Simulation summary

Crystal, Method, Remark, Pressure [GPa]
"a-B-N-C (29 at.% N and 9 at.% C, balance B, mass density 3.236 g cm⁻³)", r2SCAN+rVV10, a learned potential made the glass; the glass is under strong stress, 27.5